RbAlW₂O₈ [#164] by r²SCAN => unit cell volume (12 atoms) 201.4 Å³
TiMoSi [Pnma] by r²SCAN => volume of the unit cell (Z = 4) 181.5 Å³
ordered Ga₀.₅In₀.₅Co₃N [#123] by PET-OMat-S (machine-learned potential) => cell volume V 109.3 Å³, number of atoms in the cell 10
MgZn₂Te₃ [#156] by SevenNet-l3i5 (machine-learned potential) => unit cell volume (Z = 2) 374.9 Å³